DFT results

## a-HZO (Hf:Zr = 87:13)
r²SCAN+rVV10 results
remark: a learned potential made the glass
Cahill-Pohl minimum thermal conductivity at 300 K: 0.92 W/(m K)
Cahill-Pohl minimum thermal conductivity at high temperature: 1.0 W/(m K)
longitudinal speed of sound: 4.83 km/s
transverse speed of sound: 2.52 km/s

## a-Si36.5O44.4N19
r²SCAN+rVV10 results
remark: a learned potential made the glass; the cells have voids
Cahill-Pohl minimum thermal conductivity at 300 K: 1.2 W/(m K)
Cahill-Pohl minimum thermal conductivity at high temperature: 1.5 W/(m K)
longitudinal speed of sound: 7.24 km/s
transverse speed of sound: 4.26 km/s